Calculations on Ti₄AuC₂Sb in P6̄m2 with r2SCAN yield an EFG asymmetry parameter η at the C site of 0.00, a principal component of the electric field gradient at the antimony site of -30.7 ×10²¹ V/m², an EFG asymmetry parameter η at the Sb site of 0.00, an absolute value of the nuclear quadrupole coupling constant of antimony of 403 MHz and a Sb NQR frequency ν_NQR (highest line) of 121 MHz.
Calculations on V4Cr3Ni in Pmmm with r2SCAN yield a position of the reflectivity dip of 660 nm and a reflectivity at the dip wavelength of 51 %.
Calculations on ordered Mg₂.₅Zn₂.₅Rh in C2/m with r2SCAN yield a hyperbolic spectral bandwidth Δ(ħω) of 0.00 eV and an avg. Im ε_inter for λ from 800 to 2500 nm of 31.
Calculations on holes in AgBiZrS4 in Imma with HSE06 + spin-orbit coupling yield a (PF/τ)_max (300 K) of 11 ×10¹⁰ W/(m K² s), a (PF/τ)_max (600 K) of 29 ×10¹⁰ W/(m K² s) and a (PF/τ)_max (900 K) of 41 ×10¹⁰ W/(m K² s).
Calculations on Ti₂Pd₂Sn in R3̄m with r2SCAN yield a Drude plasma energy ħΩ_p of 2.79 eV, a square root of the mean-square Fermi velocity of 3.25 ×10⁵ m/s, a bulk resistivity × electron mean free path of 22.3 ×10⁻¹⁶ Ω m², a lowest Drude plasma frequency of 2.32 eV, a Drude plasma energy (maximum over directions) of 2.99 eV and a ρ × λ (best axis) of 19.9 ×10⁻¹⁶ Ω m².
With HSE06, we obtain for FeIr₄In₃ in P4/mmm a B_0 of 212 GPa.
With r2SCAN, we obtain for Cs₂RbIrO₄ in I4̄m2 a heat of formation of -1.35 eV atom⁻¹.
Calculations on ZrPd₄Sb in Cmmm with r2SCAN yield a heat of formation of -0.65 eV atom⁻¹.
With r2SCAN, we obtain for V₅Mo₄Ru in P4/mmm an absorptive part of the interband relative permittivity at 0.5 eV of 87, an absorptive part of the interband relative permittivity at 0.75 eV of 51, an absorptive part of the interband relative permittivity at 1 eV of 48, an absorptive part of the interband relative permittivity at 1.25 eV of 40, an absorptive part of the interband relative permittivity at 1.5 eV of 35 and an absorptive part of the interband relative permittivity at 2 eV of 29.
Calculations on C₁₃H₁₄N₂O₃S in P1̄ with r2SCAN+rVV10 yield an avg. Bader charge (C) of 0.31 e, an avg. Bader charge (H) of 0.16 e, an avg. Bader charge (O) of -1.21 e, an avg. Bader charge (N) of -1.31 e and an avg. Bader charge (S) of -0.06 e.
Calculations on the Cr_{Sb} defect in Ag₃SbSe₄ in Pmn2₁ with r2SCAN+rVV10 with HSE06 band edges yield a (+1/0) CTL above the VBM of 0.06 eV, a (+1/0) CTL below the CBM of 0.81 eV, a (0/-1) CTL above the VBM of 0.58 eV and a (0/-1) CTL below the CBM of 0.29 eV.
Calculations on NbMo₁₅ in Pm3̄m (no spin) with r2SCAN yield a heat of formation of -0.03 eV atom⁻¹.